At the r²SCAN+rVV10 level, a random alloy of CdSe0.371S0.629 (F-43m) shows an alloy mixing energy E_mix of 3.5 meV/atom, an interaction parameter Ω of 0.030 eV per shared site, a density of 5.13 g cm⁻³ and an excess volume relative to Vegard's law of -0.1 %. According to r²SCAN+rVV10, a random substitutional alloy of ZnSn0.625Ge0.375As2 (I-42d) has an alloy mixing energy E_mix of 6.4 meV/atom, an interaction parameter Ω of 0.110 eV per shared site, a density of 5.49 g cm⁻³ and an excess volume relative to Vegard's law of 0.1 %. At the r2SCAN meta-GGA level, a random alloy of Ni3Si0.5Ge0.5 (Pm-3m) shows an alloy mixing energy E_mix of 1.9 meV/atom, an interaction parameter Ω of 0.030 eV per shared site, a density of 8.78 g cm⁻³ and an excess volume relative to Vegard's law of 0.0 %. At the r²SCAN+U level, a random substitutional alloy of La2NiPt0.5Ti0.5O6 (P21/c) shows an alloy mixing energy E_mix of -0.2 meV/atom, an interaction parameter Ω of -0.010 eV per shared site, a net spin magnetic moment per atom of 0.00 Bohr magnetons per atom, a density of 7.46 g cm⁻³ and an excess volume relative to Vegard's law of 0.0 %. At the r2SCAN meta-GGA level, a random substitutional alloy of AgAl0.733Sc0.267O2 (R-3m) shows an alloy mixing energy E_mix of 29.2 meV/atom, an interaction parameter Ω of 0.598 eV per shared site, a density of 6.09 g cm⁻³ and an excess volume relative to Vegard's law of -0.1 %. At the r2SCAN meta-GGA level, a random substitutional alloy of Sr0.333Ca0.667Ta2O6 (Pnma) shows an alloy mixing energy E_mix of 4.3 meV/atom, an interaction parameter Ω of 0.173 eV per shared site, a density of 7.48 g cm⁻³ and an excess volume relative to Vegard's law of 0.1 %. At the r2SCAN meta-GGA level, a random alloy of Y1.25Zr3.75Ge3 (P63/mcm) shows an alloy mixing energy E_mix of 53.3 meV/atom, an interaction parameter Ω of 0.455 eV per shared site, a net spin magnetic moment per atom of 0.00 Bohr magnetons per atom, a density of 6.64 g cm⁻³ and an excess volume relative to Vegard's law of -0.6 %. At the r2SCAN meta-GGA level, a random alloy of Ba2LaRu0.5Bi0.5O6 (P-1) shows an alloy mixing energy E_mix of 5.6 meV/atom, an interaction parameter Ω of 0.226 eV per shared site and a density of 6.75 g cm⁻³. According to r²SCAN+rVV10, a random substitutional alloy of Pb0.622Mg0.378Se (Fm-3m) has an alloy mixing energy E_mix of 55.1 meV/atom, an interaction parameter Ω of 0.469 eV per shared site, a density of 6.96 g cm⁻³ and an excess volume relative to Vegard's law of 1.9 %. At the r2SCAN meta-GGA level, a random substitutional alloy of Al3.778In0.222C3 (R-3m) shows an alloy mixing energy E_mix of 23.9 meV/atom, an interaction parameter Ω of 0.797 eV per shared site, a density of 3.30 g cm⁻³ and an excess volume relative to Vegard's law of 0.1 %. According to r²SCAN+U, a random substitutional alloy of Ba2V0.25Fe0.75O4 (P21/c) has an alloy mixing energy E_mix of -65.2 meV/atom, an interaction parameter Ω of -2.433 eV per shared site, a net spin magnetic moment per atom of 0.46 Bohr magnetons per atom, a density of 5.42 g cm⁻³ and an excess volume relative to Vegard's law of 0.9 %. At the r2SCAN meta-GGA level, a random alloy of ZrGe0.35Si0.65O4 (I41/a) shows an alloy mixing energy E_mix of 3.9 meV/atom, an interaction parameter Ω of 0.103 eV per shared site, a density of 5.46 g cm⁻³ and an excess volume relative to Vegard's law of 0.1 %. At the r²SCAN+U level, a random substitutional alloy of LaNi0.5Fe0.5O3 (R-3c) (remark: The cell didn't keep the structure that is given, since the atoms of one kind of site moved 0.15 Å together, so its values are those of a distorted form; One of its two starts of the spins gave no result, and may have been far lower, so its energies are only upper limits) shows an alloy mixing energy E_mix of 11.3 meV/atom, an interaction parameter Ω of 0.226 eV per shared site, a net spin magnetic moment per atom of 0.60 Bohr magnetons per atom, a density of 6.88 g cm⁻³ and an excess volume relative to Vegard's law of 0.2 %. According to r2SCAN meta-GGA, a random substitutional alloy of Cu2Cd0.083Zn0.917GeSe4 (I-42m) has an alloy mixing energy E_mix of 0.6 meV/atom, an interaction parameter Ω of 0.058 eV per shared site, a density of 5.55 g cm⁻³ and an excess volume relative to Vegard's law of 0.0 %. At the r²SCAN+U level, a random substitutional alloy of GdTi0.375Sc0.625O3 (Pnma) shows an alloy mixing energy E_mix of 4.0 meV/atom, an interaction parameter Ω of 0.085 eV per shared site, a net spin magnetic moment per atom of 1.33 Bohr magnetons per atom, a density of 6.80 g cm⁻³ and an excess volume relative to Vegard's law of 0.0 %. At the r2SCAN meta-GGA level, a random substitutional alloy of GdAl0.625Sc0.375O3 (Pnma) shows an alloy mixing energy E_mix of 26.8 meV/atom, an interaction parameter Ω of 0.571 eV per shared site, a net spin magnetic moment per atom of 0.00 Bohr magnetons per atom, a density of 7.08 g cm⁻³ and an excess volume relative to Vegard's law of 0.7 %. At the r2SCAN meta-GGA level, a random substitutional alloy of BaMgAgGe2 (I4/mmm) shows an alloy mixing energy E_mix of -6.9 meV/atom, an interaction parameter Ω of -0.069 eV per shared site, a density of 5.80 g cm⁻³ and an excess volume relative to Vegard's law of -0.4 %. According to r2SCAN meta-GGA, a random substitutional alloy of Y0.9In0.1TaO4 (P2/c) has an alloy mixing energy E_mix of 7.9 meV/atom, an interaction parameter Ω of 0.527 eV per shared site, a density of 7.56 g cm⁻³ and an excess volume relative to Vegard's law of 0.5 %. According to r²SCAN+rVV10, a random substitutional alloy of Mo0.938Cr0.062Te2 (P63/mmc) has an alloy mixing energy E_mix of 9.2 meV/atom, an interaction parameter Ω of 0.472 eV per shared site, a net spin magnetic moment per atom of 0.00 Bohr magnetons per atom, a density of 7.50 g cm⁻³ and an excess volume relative to Vegard's law of 0.0 %. According to r2SCAN meta-GGA, a random substitutional alloy of Zn0.75Mn0.25S (F-43m) has an alloy mixing energy E_mix of 12.3 meV/atom, an interaction parameter Ω of 0.131 eV per shared site and a density of 3.92 g cm⁻³. According to r²SCAN+rVV10, a random substitutional alloy of Bi1.25Sb0.75S3 (Pnma) has an alloy mixing energy E_mix of 0.7 meV/atom, an interaction parameter Ω of 0.007 eV per shared site, a density of 5.96 g cm⁻³ and an excess volume relative to Vegard's law of 0.2 %. At the r2SCAN meta-GGA level, a random substitutional alloy of ZnSe0.891S0.109 (F-43m) shows an alloy mixing energy E_mix of 3.0 meV/atom, an interaction parameter Ω of 0.062 eV per shared site, a density of 5.17 g cm⁻³ and an excess volume relative to Vegard's law of -0.1 %. According to r2SCAN meta-GGA, a random substitutional alloy of Y2.5Sc2.5Ge3 (P63/mcm) has an alloy mixing energy E_mix of 32.5 meV/atom, an interaction parameter Ω of 0.208 eV per shared site, a density of 5.05 g cm⁻³ and an excess volume relative to Vegard's law of 0.7 %. At the r²SCAN+U level, a random alloy of Sr0.167Ba1.833Ti6O13 (C2/m) shows an alloy mixing energy E_mix of 0.2 meV/atom, an interaction parameter Ω of 0.033 eV per shared site, a net spin magnetic moment per atom of 0.00 Bohr magnetons per atom, a density of 4.70 g cm⁻³ and an excess volume relative to Vegard's law of 0.0 %.